Calculated properties

Within MS-PBEl, ScTlSSe (P$\bar{6}$m2) is found to have a cell volume (8 atoms) of 201.9 Å³ and a volume per atom of 25.24 Å³. Within DFT (PBEsol), Li$_{2}$La$_{4}$Pd$_{3}$Pt$_{3}$ (I4/mmm) is found to have a cell volume (24 atoms) of 488.7 Å³.